| compound | space group | experiment | functional | result |
|---|---|---|---|---|
| Cs4RbCuSb2 | R-3m | - | hybrid DFT (HSE06) | calculated minimum direct band gap 1.75 eV; calculated SOC-corrected band gap 1.36 eV; calculated direct gap E$_g$,dir with spin-orbit coupling included 1.60 eV |
| barium copper sulfur fluoride | P4/nmm, #129 | band gap 3.2 eV (298 K, bulk sample, undoped) | DFT (r2SCAN) | calculated minimum direct band gap 1.86 eV |
| strontium calcium silicide SrCaSi | Pnma, #62 | - | hybrid DFT (HSE06) | calculated minimum direct band gap 0.86 eV; calculated SOC-corrected band gap 0.85 eV |
| potassium strontium copper hydride KSrCuH$_4$ | P2$_1$/m, #11 | - | hybrid DFT (HSE06) | calculated minimum direct band gap 3.79 eV; calculated SOC-corrected band gap 3.60 eV |